r2SCAN+rVV10 gives cubic ScAuSn(110) grown on cubic CdTe(110) a work of interfacial separation of 1.51 J m⁻², a minimum distance across the interface d_min of 2.75 Å and an interfacial dipole energy of 0.15 eV.
DFT (r2SCAN) gives Li4SrP2 (R-3m) an energy above hull (E_hull) of 0.0 meV per atom, a cohesive energy E_c of 3.09 eV atom⁻¹ and a crystallographic density D_x of 2.36 g/cm^3.
r2SCAN+U gives AgCr2O7Sc (C2) an Ag-4d N(E_F) per eV per Ag atom of 0.046, a Sc-3d N(E_F) per eV per Sc atom of 0.014, a Cr-3d N(E_F) per eV per Cr atom of 0.095 and an O-2p N(E_F) per eV per O atom of 0.030.
r2SCAN+rVV10 gives Ca4Pt (Cmce) a stiffness coefficient c44 of 5.8 GPa, a stiffness coefficient c55 of 13.1 GPa and a stiffness coefficient c66 of 11.2 GPa.